With DFT-r2SCAN, we obtain for the Ru(As) solid solution a slope of the stacking-fault energy of -46.273 mJ/m² per at.%, a stacking-fault energy of the pure metal of 702.062 mJ/m² and a volume added per dissolved atom of 1.249 Å³.